Simulation summary

| formula | symmetry | functional | result |
|---|---|---|---|
| Mn4Bi3As | P-6m2 | GGA-PBE | cell volume (8 atoms) 171.8 Å³ |
| Ba2Fe2OSe2F2 | I4/mmm | HSE | unit cell volume 348.4 Å³; number of atoms in the cell 18 |
| monoclinic ScAl₂BN₄ | Pm | GGA-PBE | unit-cell volume 81.37 Å³; number of formula units Z 1 |
| α-manganese sulfate | - | r²SCAN | unit cell volume 288.2 Å³; number of atoms in the cell 24 |
| α-strontium metatantalate | - | r²SCAN+D4 | unit cell volume (36 atoms) 471.6 Å³; volume per atom 13.10 Å³ |
| LiICl2 | P63/mmc | PET-OMAD-S+D3(BJ) (machine-learned potential) | unit cell volume (8 atoms) 192.3 Å³ |
| monoclinic Pb₂Sn₂HgTe₅ | Cm | r²SCAN | volume of the unit cell 674.8 Å³; number of atoms in the cell 20 |
| monoclinic PdTi₇Si₁₆O₄₈ | P2 | r²SCANh | unit-cell volume 828.0 Å³; number of formula units Z 1; volume per atom 11.50 Å³ |
| rhombohedral potassium hexafluoroarsenate | R-3 | PBE+D4 | unit cell volume (hexagonal axes) 347.8 Å³; number of atoms in the cell 24 |
| KLaTe2 | R3m | WC | cell volume V (hexagonal axes) 460.5 Å³; number of atoms in the cell 12 |
| orthorhombic CaGa₄Al₂ | Cmcm | r²SCAN | unit cell volume (28 atoms) 555.8 Å³; volume per atom 19.85 Å³ |
| rhombohedral Bi₂SnTe₄ | R-3m | r²SCAN+rVV10 | volume of the unit cell (hexagonal axes) 714.6 Å³; number of atoms in the cell 21 |
| rhombohedral PbHgSe₂ | R-3m | MACE-MPA-0 (machine-learned potential) | conventional cell volume (hexagonal axes) 322.6 Å³; number of formula units Z 3; volume per atom 26.88 Å³ |
| V2InC | P63/mmc | GGA-PBE | unit-cell volume (Z = 2) 107.8 Å³; volume per atom 13.47 Å³ |
| monoclinic VAu | P2₁/m | PBEsol+D3(BJ)-ATM | cell volume V 58.95 Å³; number of atoms in the cell 4; volume per atom 14.74 Å³ |
| ScAuF6 | R-3 | SevenNet-l3i5 (machine-learned potential) | conventional cell volume (hexagonal axes, Z = 3) 354.8 Å³ |